Calculations on the Li4Pr3Ge4 (110) surface in Immm with r2SCAN meta-GGA yield a γ_surf of 1.01 J m-2.

Calculations on the Si2(CN2)N2 (111) surface in Pba2 with r2SCAN+rVV10 (remark: may be polar) yield a γ_surf of 1.88 J m-2.

Calculations on the Mg4SiN4 (111) surface in Cmcm with r2SCAN meta-GGA yield a γ_surf of 1.36 J m-2.

With HSE06 hybrid DFT, we obtain for the (010) surface of Ba2ThAg2Se5 in C2/m (8.7 Å film) a γ_surf of 0.56 J m-2.

With r2SCAN meta-GGA, we obtain for the HfPd2Cu (100) surface in Pmmn (4.5 Å film) a γ_surf of 1.60 J m-2.

Calculations on the (11-20) surface of SrZn3 in R-3m (6.5 Å film) with DFT (PBEsol) yield a γ_surf of 0.87 J m-2.

With r2SCAN meta-GGA, we obtain for the KBePO4 (011) surface in Pna21 a γ_surf of 0.69 J m-2.

Calculations on the KVCl6 (3-2-12) surface in R-3 with r2SCAN+rVV10 yield a γ_surf of 0.21 J m-2.

Calculations on the Rh5CuIn6 (001) surface in Pmmn with r2SCAN+rVV10 yield a γ_surf of 1.23 J m-2.

With r2SCAN meta-GGA, we obtain for the β-NaFeO2-type MgSnN2 (001) surface (remark: may be polar) a γ_surf of 2.20 J m-2.

Calculations on the LaY2Ge4 (112) surface in Immm with r2SCAN meta-GGA yield a γ_surf of 0.84 J m-2.

With r2SCAN meta-GGA, we obtain for the Ru2InP (001) surface in Pmmn a γ_surf of 1.35 J m-2.

With r2SCAN meta-GGA, we obtain for the Ga2Al3P4As (010) surface in Imm2 (3.9 Å film) a γ_surf of 0.75 J m-2.

With r2SCAN meta-GGA, we obtain for the SrAgAs (10-11) surface in P63/mmc (terminated by half a plane of Sr over Ag) a γ_surf of 0.81 J m-2.

With r2SCAN meta-GGA, we obtain for the Mn2HfWO8 (010) surface in Cmmm (10.5 Å film) (remark: not the ground state) a γ_surf of 0.35 J m-2.

Calculations on the RbZnP (11-20) surface in P63/mmc (10.1 Å film) with r2SCAN+D4 yield a γ_surf of 0.53 J m-2.

With r2SCAN meta-GGA, we obtain for the Dy2RhGa3 (001) surface in Cm a γ_surf of 1.20 J m-2.

With r2SCAN meta-GGA, we obtain for the TaNi4Pd (110) surface in F-43m (terminated by half a plane of Ni over TaNi2Pd) a γ_surf of 2.66 J m-2.

Calculations on the ScNi2Si2 (103) surface in I4/mmm (terminated by Ni over Si) with r2SCAN meta-GGA yield a γ_surf of 1.63 J m-2.

Calculations on the anti-K2NiF4-type Ba4As2O (001) surface (terminated by Ba over As) with r2SCAN+rVV10 yield a γ_surf of 0.51 J m-2.

Calculations on the (100) surface of RhNiP in P4/nmm (5.2 Å film) with r2SCAN+rVV10 yield a γ_surf of 2.23 J m-2.

With r2SCAN meta-GGA, we obtain for the La3Ni2P2N3 (101) surface in I4/mmm (terminated by half a plane of N over La and Ni) a γ_surf of 1.61 J m-2.

With r2SCAN meta-GGA, we obtain for the (20-21) surface of Pa2AlC in P63/mmc a γ_surf of 1.23 J m-2.

Calculations on the Cs3BaSrAu4Bi (0001) surface in R3m with r2SCAN+rVV10 yield a γ_surf of 0.36 J m-2.